{"formula": "monoclinic BiO2PSr5", "sg": "Cm", "xc": "LDA", "hole mass (harmonic mean over directions) [m_e]": 0.971}
{"formula": "orthorhombic LaNaO6Zr2", "sg": "Pmn21", "xc": "N12", "remark": "doubtful", "hole mass (harmonic mean over directions) [m_e]": 2.752}
{"formula": "orthorhombic MgN4W2Zn", "sg": "Imm2", "xc": "PBEsol", "hole mass (harmonic mean over directions) [m_e]": 0.510, "energy of mixing from MgWN2 and ZnWN2 in the P63/mmc structure [meV/atom]": -4.271}
{"formula": "rhombohedral I2Sr", "sg": "R-3m", "case": "two-dimensional crystal, number of layers: 3", "xc": "LDA", "hole mass (harmonic mean over directions) [m_e]": 3.774}
{"formula": "monoclinic LuO7Si2Y", "sg": "C2", "xc": "mBEEF", "remark": "doubtful", "hole mass (harmonic mean over directions) [m_e]": 2.719}
{"formula": "triclinic C18H14O2Se2", "sg": "P-1", "case": "biaxial ε∥ = +3%, (001) plane", "xc": "rVV10", "remark": "doubtful", "hole mass (harmonic mean over directions) [m_e]": 1.127}
{"formula": "tetragonal FrHgLiS2", "sg": "I-4m2", "xc": "MS-B86bl", "hole mass (harmonic mean over directions) [m_e]": 0.866}
{"formula": "LiCN", "sg": "Pnma", "xc": "HSE06", "remark": "doubtful", "hole mass (harmonic mean over directions) [m_e]": 4.485}
{"formula": "monoclinic MgMn2S2Se4Zn3", "sg": "Cm", "case": "in the unit cell of MgZn3Cd2S2Se4", "xc": "r2SCAN", "hole mass (harmonic mean over directions) [m_e]": 0.436, "largest spin moment on one atom [μB]": 4.430}
{"formula": "Na2SeO4", "sg": "Cmcm", "case": "-1.5% uniaxial strain along [010]", "xc": "LDA", "hole mass (harmonic mean over directions) [m_e]": 2.977}
{"formula": "rhombohedral ordered CdSe0.8Te0.2", "sg": "R3m", "xc": "r2SCAN", "hole mass (harmonic mean over directions) [m_e]": 0.275}
{"formula": "B2Al4As5P", "sg": "P3m1", "xc": "TASK", "hole mass (harmonic mean over directions) [m_e]": 0.298}